Computed values

| Formula | Symmetry | Theory | Result |
|---|---|---|---|
| Fe2Si3 | P-4c2, #116 | GGA-PBEsol | unit cell volume (Z = 4) 233.1 Å³ |
| LiCa2CoN2 | P4_2/mnm, #136 | r²SCAN | volume of the conventional unit cell 183.4 Å³; number of atoms in the cell 12 |
| SrTaF7 | P21/m | r²SCAN | unit cell volume (Z = 2) 235.6 Å³ |
| Ruddlesden-Popper Ba2ZrO4 | - | rigid-ion Morse (force field) | unit cell volume (14 atoms) 238.5 Å³ |
| PdIn4 | Ccce | MACE-MPA-0 (machine-learned potential) | volume of the conventional unit cell (20 atoms) 489.9 Å³ |
| barium metatantalate | C2/m, #12 | vdW-DF-C09 | conventional cell volume (18 atoms) 277.5 Å³ |
| PtAg3 | P4/mmm | r²SCAN | unit cell volume 66.50 Å³; number of formula units Z 1 |
| Mg(NO3)2·2H2O | P2_1/c, #14 | r2SCAN+rVV10 | cell volume 278.7 Å³; number of formula units Z 2 |
| alpha-beryllium bromide | - | GGA-PBEsol | cell volume 350.2 Å³; number of formula units Z 4 |
| ZrTiGe2Te2 | P4mm | DFT-LDA | unit cell volume 117.6 Å³; number of formula units Z 1; volume per atom 19.61 Å³ |
| MgSc2Ni | P4/mmm | GGA-PBEsol | unit cell volume (4 atoms) 75.99 Å³ |
| boron oxide | P2_12_12_1, #19 | HSE06+D3 | conventional cell volume (20 atoms) 204.6 Å³ |